Within r2SCAN meta-GGA, Rh16TaW7O48 (Fmmm) is found to have a cell volume (288 atoms) of 3110 Å³.
Within GGA-PBEsol, HfZrMn4 (F-43m) is found to have a cell volume of 329.2 Å³, a number of formula units Z of 4 and a volume per atom of 13.72 Å³.